Calculated properties

We ran r²SCAN on NiHf2S4 in Fd-3m and found that its real part of the dielectric function at 633 nm is -0.66 and its ε2 at 633 nm is 8.3.

We ran r²SCAN on Mg2Ru5AlP2 in P4/mbm and found that its real part of the dielectric function at 633 nm is 4.4 and its ε2 at 633 nm is 13.

We ran r²SCAN on LaSc2Pd4Al in R-3m and found that its real part of the dielectric function at 633 nm is -8.1 and its ε2 at 633 nm is 9.9.

We ran r²SCAN on BaPtZn in Pnma and found that its real part of the dielectric function at 633 nm is -6.0 and its ε2 at 633 nm is 15.

We ran r²SCAN on HoPt4In in F-43m and found that its real part of the dielectric function at 633 nm is 8.3 and its ε2 at 633 nm is 26.

We ran r²SCAN on Rh2CdIn in Fm-3m and found that its real part of the dielectric function at 633 nm is -3.7 and its ε2 at 633 nm is 20.

When Dy4CoCd in F-43m is calculated with r²SCAN, the real part of the dielectric function at 633 nm is 0.32 and the ε2 at 633 nm is 18.

When La2Ir3Al5 in Ibam is calculated with r²SCAN, the real part of the dielectric function at 633 nm is 2.8 and the ε2 at 633 nm is 16.

We ran r²SCAN on Sc2Ru3Si5 in Ibam and found that its real part of the dielectric function at 633 nm is 12 and its ε2 at 633 nm is 16.

When Ti2MnCoIr2Ga2 in P-4m2 is calculated with r²SCAN, the real part of the dielectric function at 633 nm is 12 and the ε2 at 633 nm is 15.

We ran r²SCAN on Mg6InSn in P4/mmm and found that its real part of the dielectric function at 633 nm is -26 and its ε2 at 633 nm is 32.

When LaYInSn in Amm2 is calculated with r²SCAN, the real part of the dielectric function at 633 nm is 7.6 and the ε2 at 633 nm is 18.

When HoRh2Si2 in I4/mmm is calculated with r²SCAN, the real part of the dielectric function at 633 nm is -2.6 and the ε2 at 633 nm is 18.

We ran r²SCAN on Mg2RhIn in P63/mmc and found that its real part of the dielectric function at 633 nm is -1.2 and its ε2 at 633 nm is 13.

We ran r²SCAN on C14 TmMg2 and found that its real part of the dielectric function at 633 nm is -4.1 and its ε2 at 633 nm is 8.5.

We ran r²SCAN on MgNiRuGa in Pmmm and found that its real part of the dielectric function at 633 nm is -1.3 and its ε2 at 633 nm is 19.

We ran r²SCAN on YRhAl in P-62m and found that its real part of the dielectric function at 633 nm is 1.6 and its ε2 at 633 nm is 14.

When YMg2Cu3 in P63/mmc is calculated with r²SCAN, the real part of the dielectric function at 633 nm is -13 and the ε2 at 633 nm is 10.

When Dy12Re5C15 in P-62m is calculated with r²SCAN, the real part of the dielectric function at 633 nm is 10 and the ε2 at 633 nm is 13.

When YCo4Al in P-6m2 is calculated with r²SCAN, the real part of the dielectric function at 633 nm is -8.2 and the ε2 at 633 nm is 19.

We ran r²SCAN on B2 LuMg in Pm-3m and found that its real part of the dielectric function at 633 nm is -6.3 and its ε2 at 633 nm is 16.

We ran r²SCAN on ZrAuAl in P-6m2 and found that its real part of the dielectric function at 633 nm is 5.9 and its ε2 at 633 nm is 21.

We ran r²SCAN on TiPd2Pt9 in P4/mmm and found that its real part of the dielectric function at 633 nm is -19 and its ε2 at 633 nm is 28.

We ran r2SCAN+rVV10 on WMoTeSe2S in P3m1 and found that its real part of the dielectric function at 633 nm is 19 and its ε2 at 633 nm is 7.3.